{"compound": "VCu2KS4", "space_group": "Ama2", "system": "point defect Ni_Cu", "method": "the study of a defect (r²SCAN, along one configuration coordinate)", "Huang-Rhys factor of the defect": 10.7, "width of the acceptor-related luminescence band at room temperature [eV]": 0.29}